Calculations on Li4TiO4 in Cmcm with DFT-r2SCAN yield a single-crystal elastic constant C44 of 51.5 GPa, a single-crystal elastic constant C55 of 47.3 GPa and a single-crystal elastic constant C66 of 30.5 GPa.